DFT results

## GdScCl6 in C2
r2SCAN+rVV10 results
electron density of states mass: 24 m_e
effective density of conduction states at 300 K: 2.9e+21 per cm³
distance to the next conduction band of its spin: 0.00 eV
distance to the conduction bottom of the other spin: 0.13 eV
hole mass: 1.9 m_e
hole mass within layers: 4.9 m_e

## MgWTe3O12 in P2
r²SCAN results
electron density of states mass: 0.95 m_e
effective density of conduction states at 300 K: 2.3e+19 per cm³
distance to the next conduction band: 0.80 eV
hole mass: 4.3 m_e
hole density of states mass: 5.8 m_e
effective density of valence states at 300 K: 3.5e+20 per cm³

## Li5PSe4F2 in Amm2
r²SCAN results
electron density of states mass: 0.81 m_e
effective density of conduction states at 300 K: 1.8e+19 per cm³
distance to the next conduction band: 1.29 eV
hole mass: 1.2 m_e
hole density of states mass: 1.5 m_e
effective density of valence states at 300 K: 4.7e+19 per cm³

## Fr6BaCl8 in Fm-3m
r2SCAN+rVV10 results
electron density of states mass: 0.41 m_e
effective density of conduction states at 300 K: 6.7e+18 per cm³
distance to the next conduction band: 0.89 eV
hole mass: 1.8 m_e
hole density of states mass: 9.8 m_e
effective density of valence states at 300 K: 7.7e+20 per cm³

## Ba6RhN2Br3 in C2/m
r2SCAN+rVV10 results
electron density of states mass: 3.7 m_e
effective density of conduction states at 300 K: 1.8e+20 per cm³
distance to the next conduction band: 0.24 eV
hole mass: 2.5 m_e
hole density of states mass: 4.2 m_e
effective density of valence states at 300 K: 2.2e+20 per cm³

## CsSr2PuO5 in Immm
r²SCAN results
electron density of states mass: 19 m_e
effective density of conduction states at 300 K: 2.1e+21 per cm³
distance to the next conduction band of its spin: 0.08 eV
hole mass: 3.8 m_e
hole density of states mass: 4.6 m_e
effective density of valence states at 300 K: 2.4e+20 per cm³

## RbNa2Ag3As2 in R-3m
r2SCAN+rVV10 results
electron density of states mass: 0.43 m_e
effective density of conduction states at 300 K: 7.1e+18 per cm³
distance to the next conduction band: 0.76 eV
hole mass: 0.43 m_e
hole density of states mass: 0.72 m_e
effective density of valence states at 300 K: 1.5e+19 per cm³

## RaNiAtO6 in C2
r2SCAN+U results
electron density of states mass: 2.3 m_e
effective density of conduction states at 300 K: 8.7e+19 per cm³
distance to the next conduction band of its spin: 0.59 eV
distance to the conduction bottom of the other spin: 0.18 eV
hole mass: 5.0 m_e
hole density of states mass: 3.9 m_e

## Li2Sc2NiPdPb2 in P-4m2
r²SCAN results
electron density of states mass: 1.2 m_e
effective density of conduction states at 300 K: 3.3e+19 per cm³
distance to the next conduction band: 0.21 eV
hole mass: 0.36 m_e
hole density of states mass: 1.6 m_e
effective density of valence states at 300 K: 5.3e+19 per cm³

## C4H2N2O4 in P212121
r2SCAN+rVV10 results
electron density of states mass: 9.0 m_e
effective density of conduction states at 300 K: 6.8e+20 per cm³
distance to the next conduction band: 0.00 eV
hole mass: 5.0 m_e
hole density of states mass: 4.2 m_e
effective density of valence states at 300 K: 2.1e+20 per cm³

## CaNiGe2O6 in C2/c
r2SCAN+U results
electron density of states mass: 0.39 m_e
effective density of conduction states at 300 K: 6e+18 per cm³
distance to the next conduction band of its spin: 1.10 eV
hole mass: 7.0 m_e
hole density of states mass: 7.3 m_e
effective density of valence states at 300 K: 5e+20 per cm³

## C16H14N2NiO5 in P-1
r2SCAN+rVV10 results
electron density of states mass: 7.3 m_e
effective density of conduction states at 300 K: 5e+20 per cm³
distance to the next conduction band of its spin: 0.03 eV
hole density of states mass: 16 m_e
effective density of valence states at 300 K: 1.6e+21 per cm³
distance to the next valence band of its spin: 0.39 eV